[spin-polarised G0W0 from HSE06] FeMg3O4 in C2/m, start: HSE06: E(lowest unoccupied d) − E_CBM (G₀W₀/HSE06) = 0.24 eV